DFT results

At the r2SCAN level, HfPd$_9$In$_2$ (space group P4/mmm) shows an electric field gradient (EFG) V$_{zz}$ at hafnium nuclei of -0.53 ×10²¹ V/m², an asymmetry parameter η of the Hf EFG tensor of 0.00, a magnitude of the Hf quadrupole coupling constant of 42.8 MHz, a position of the highest-frequency peak in the hafnium NQR spectrum of 9.18 MHz, an electric field gradient (EFG) V$_{zz}$ at indium nuclei of 0.88 ×10²¹ V/m² and an asymmetry parameter η of the In EFG tensor of 0.00.

At the r2SCAN+rVV10 level, Ni$_2$AsS$_2$ (space group P6$_3$/mmc) shows an electric field gradient (EFG) V$_{zz}$ at nickel nuclei of 0.45 ×10²¹ V/m², an asymmetry parameter η of the Ni EFG tensor of 0.00, a magnitude of the Ni quadrupole coupling constant of 1.78 MHz, a position of the highest-frequency peak in the nickel NQR spectrum of 0.888 MHz, an electric field gradient (EFG) V$_{zz}$ at arsenic nuclei of 11.5 ×10²¹ V/m² and an asymmetry parameter η of the As EFG tensor of 0.00.

According to r2SCAN+rVV10, Cs$_3$PbCd$_2$Br$_9$ (space group P$\bar{3}$m1) has an electric field gradient (EFG) V$_{zz}$ at lead nuclei of -0.05 ×10²¹ V/m², an asymmetry parameter η of the Pb EFG tensor of 0.00, an electric field gradient (EFG) V$_{zz}$ at cadmium nuclei of 0.27 ×10²¹ V/m² and an asymmetry parameter η of the Cd EFG tensor of 0.00.

According to r2SCAN, CoPd (space group Pmma) has an electric field gradient (EFG) V$_{zz}$ at cobalt nuclei of -0.21 ×10²¹ V/m², an asymmetry parameter η of the Co EFG tensor of 0.05, a magnitude of the Co quadrupole coupling constant of 2.17 MHz, a position of the highest-frequency peak in the cobalt NQR spectrum of 0.464 MHz, an electric field gradient (EFG) V$_{zz}$ at palladium nuclei of 0.54 ×10²¹ V/m² and an asymmetry parameter η of the Pd EFG tensor of 0.74.

At the r2SCAN level, Hf$_4$CoGa (space group P4/mcc) shows an electric field gradient (EFG) V$_{zz}$ at hafnium nuclei of 16.4 ×10²¹ V/m², an asymmetry parameter η of the Hf EFG tensor of 0.13, a magnitude of the Hf quadrupole coupling constant of 1336 MHz, a position of the highest-frequency peak in the hafnium NQR spectrum of 286 MHz, an electric field gradient (EFG) V$_{zz}$ at cobalt nuclei of -2.08 ×10²¹ V/m² and an asymmetry parameter η of the Co EFG tensor of 0.00.

According to r2SCAN, Th7Ni3 (space group P63mc) has an electric field gradient (EFG) V$_{zz}$ at nickel nuclei of 4.22 ×10²¹ V/m², an asymmetry parameter η of the Ni EFG tensor of 0.30, a magnitude of the Ni quadrupole coupling constant of 16.5 MHz and a position of the highest-frequency peak in the nickel NQR spectrum of 8.38 MHz.

At the r2SCAN+U level, Li$_3$Fe$_2$RhO$_6$ (space group C2/m) shows an electric field gradient (EFG) V$_{zz}$ at iron nuclei of -0.192 ×10²¹ V/m², an asymmetry parameter η of the Fe EFG tensor of 0.76, an electric field gradient (EFG) V$_{zz}$ at rhodium nuclei of -2.55 ×10²¹ V/m² and an asymmetry parameter η of the Rh EFG tensor of 0.05.

According to r2SCAN, Mn$_2$Pd$_3$Cu$_2$ (space group C2/m) has an electric field gradient (EFG) V$_{zz}$ at manganese nuclei of -1.42 ×10²¹ V/m², an asymmetry parameter η of the Mn EFG tensor of 0.89, a magnitude of the Mn quadrupole coupling constant of 11.4 MHz, a position of the highest-frequency peak in the manganese NQR spectrum of 3.06 MHz, an electric field gradient (EFG) V$_{zz}$ at copper nuclei of -0.79 ×10²¹ V/m² and an asymmetry parameter η of the Cu EFG tensor of 0.94.

At the r2SCAN level, AgVF6 (space group C2/m) shows an electric field gradient (EFG) V$_{zz}$ at silver nuclei of 3.75 ×10²¹ V/m², an asymmetry parameter η of the Ag EFG tensor of 0.32, an electric field gradient (EFG) V$_{zz}$ at vanadium nuclei of -0.97 ×10²¹ V/m², an asymmetry parameter η of the V EFG tensor of 0.54, a magnitude of the V quadrupole coupling constant of 1.23 MHz and a position of the highest-frequency peak in the vanadium NQR spectrum of 0.255 MHz.

According to r2SCAN, BaGe$_2$P$_2$ (space group P4$_2$mc) has an electric field gradient (EFG) V$_{zz}$ at phosphorus nuclei of -8.41 ×10²¹ V/m² and an asymmetry parameter η of the P EFG tensor of 0.63.

According to r2SCAN, Ca3Pd4In4 (space group Immm) has an electric field gradient (EFG) V$_{zz}$ at indium nuclei of -7.60 ×10²¹ V/m², an asymmetry parameter η of the In EFG tensor of 0.23, a magnitude of the In quadrupole coupling constant of 142 MHz and a position of the highest-frequency peak in the indium NQR spectrum of 23.5 MHz.

At the r2SCAN level, Cu2SF (space group R-3m) shows an electric field gradient (EFG) V$_{zz}$ at copper nuclei of -5.92 ×10²¹ V/m², an asymmetry parameter η of the Cu EFG tensor of 0.00, a magnitude of the Cu quadrupole coupling constant of 31.5 MHz, a position of the highest-frequency peak in the copper NQR spectrum of 15.7 MHz, an electric field gradient (EFG) V$_{zz}$ at sulfur nuclei of -10.6 ×10²¹ V/m² and an asymmetry parameter η of the S EFG tensor of 0.00.

At the r2SCAN level, Zr$_3$MnN (space group Cmcm) shows an electric field gradient (EFG) V$_{zz}$ at manganese nuclei of 3.72 ×10²¹ V/m², an asymmetry parameter η of the Mn EFG tensor of 0.43, a magnitude of the Mn quadrupole coupling constant of 29.7 MHz, a position of the highest-frequency peak in the manganese NQR spectrum of 8.61 MHz, an electric field gradient (EFG) V$_{zz}$ at nitrogen nuclei of -0.38 ×10²¹ V/m² and an asymmetry parameter η of the N EFG tensor of 0.60.

At the r2SCAN level, ScRu$_3$Ga$_4$ (space group Pmma) shows an electric field gradient (EFG) V$_{zz}$ at scandium nuclei of 2.03 ×10²¹ V/m², an asymmetry parameter η of the Sc EFG tensor of 0.65, a magnitude of the Sc quadrupole coupling constant of 10.8 MHz and a position of the highest-frequency peak in the scandium NQR spectrum of 2.21 MHz.

According to r2SCAN, La$_2$YCoSn (space group P4/mmm) has an electric field gradient (EFG) V$_{zz}$ at cobalt nuclei of -12.0 ×10²¹ V/m², an asymmetry parameter η of the Co EFG tensor of 0.00, a magnitude of the Co quadrupole coupling constant of 122 MHz, a position of the highest-frequency peak in the cobalt NQR spectrum of 26.1 MHz, an electric field gradient (EFG) V$_{zz}$ at tin nuclei of 0.96 ×10²¹ V/m² and an asymmetry parameter η of the Sn EFG tensor of 0.00.

At the r2SCAN level, FrV$_2$SbO$_8$ (space group P$\bar{3}$) shows an electric field gradient (EFG) V$_{zz}$ at francium nuclei of 7.20 ×10²¹ V/m², an asymmetry parameter η of the Fr EFG tensor of 0.00, an electric field gradient (EFG) V$_{zz}$ at vanadium nuclei of -1.99 ×10²¹ V/m², an asymmetry parameter η of the V EFG tensor of 0.00, a magnitude of the V quadrupole coupling constant of 2.50 MHz and a position of the highest-frequency peak in the vanadium NQR spectrum of 0.537 MHz.

At the r2SCAN level, Sr$_3$Zn$_9$In$_2$ (space group Immm) shows an electric field gradient (EFG) V$_{zz}$ at indium nuclei of -5.12 ×10²¹ V/m², an asymmetry parameter η of the In EFG tensor of 0.43, a magnitude of the In quadrupole coupling constant of 95.5 MHz and a position of the highest-frequency peak in the indium NQR spectrum of 15.7 MHz.

According to r2SCAN, SmIr4B4 (space group P42/n) has an electric field gradient (EFG) V$_{zz}$ at boron nuclei of 1.36 ×10²¹ V/m², an asymmetry parameter η of the B EFG tensor of 0.67, a magnitude of the B quadrupole coupling constant of 1.34 MHz and a position of the highest-frequency peak in the boron NQR spectrum of 0.717 MHz.

At the r2SCAN+U level, AlCrF$_5$ (space group Immm) shows an electric field gradient (EFG) V$_{zz}$ at aluminum nuclei of 0.86 ×10²¹ V/m², an asymmetry parameter η of the Al EFG tensor of 0.02, a magnitude of the Al quadrupole coupling constant of 3.06 MHz, a position of the highest-frequency peak in the aluminum NQR spectrum of 0.919 MHz, an electric field gradient (EFG) V$_{zz}$ at chromium nuclei of 7.36 ×10²¹ V/m² and an asymmetry parameter η of the Cr EFG tensor of 0.33.

According to r2SCAN+U, CoGaAlO$_4$ (space group P4$_1$22) has an electric field gradient (EFG) V$_{zz}$ at cobalt nuclei of 0.21 ×10²¹ V/m², an asymmetry parameter η of the Co EFG tensor of 0.58, a magnitude of the Co quadrupole coupling constant of 2.12 MHz, a position of the highest-frequency peak in the cobalt NQR spectrum of 0.439 MHz, an electric field gradient (EFG) V$_{zz}$ at gallium nuclei of -2.91 ×10²¹ V/m² and an asymmetry parameter η of the Ga EFG tensor of 0.11.

According to r2SCAN+rVV10, Ag2HgGeTe2S2 (space group Fmm2) has an electric field gradient (EFG) V$_{zz}$ at silver nuclei of 6.38 ×10²¹ V/m², an asymmetry parameter η of the Ag EFG tensor of 0.46, an electric field gradient (EFG) V$_{zz}$ at germanium nuclei of -1.38 ×10²¹ V/m², an asymmetry parameter η of the Ge EFG tensor of 0.93 and a position of the highest-frequency peak in the germanium NQR spectrum of 1.01 MHz.

According to r2SCAN, MnFeZn2 (space group Cmmm) has an electric field gradient (EFG) V$_{zz}$ at manganese nuclei of 3.83 ×10²¹ V/m², an asymmetry parameter η of the Mn EFG tensor of 0.60, a magnitude of the Mn quadrupole coupling constant of 30.6 MHz, a position of the highest-frequency peak in the manganese NQR spectrum of 8.64 MHz, an electric field gradient (EFG) V$_{zz}$ at iron nuclei of 5.56 ×10²¹ V/m² and an asymmetry parameter η of the Fe EFG tensor of 0.67.

According to r2SCAN, Hf$_2$PdSb$_3$ (space group P$\bar{4}$m2) has an electric field gradient (EFG) V$_{zz}$ at hafnium nuclei of -1.72 ×10²¹ V/m², an asymmetry parameter η of the Hf EFG tensor of 0.62, a magnitude of the Hf quadrupole coupling constant of 140 MHz, a position of the highest-frequency peak in the hafnium NQR spectrum of 28.9 MHz, an electric field gradient (EFG) V$_{zz}$ at palladium nuclei of 9.11 ×10²¹ V/m² and an asymmetry parameter η of the Pd EFG tensor of 0.00.

At the r2SCAN level, Ba$_2$MgPd$_4$In$_3$ (space group P$\bar{4}$m2) shows an electric field gradient (EFG) V$_{zz}$ at barium nuclei of 2.07 ×10²¹ V/m², an asymmetry parameter η of the Ba EFG tensor of 0.40, a magnitude of the Ba quadrupole coupling constant of 11.8 MHz, a position of the highest-frequency peak in the barium NQR spectrum of 6.05 MHz, an electric field gradient (EFG) V$_{zz}$ at magnesium nuclei of 1.26 ×10²¹ V/m² and an asymmetry parameter η of the Mg EFG tensor of 0.00.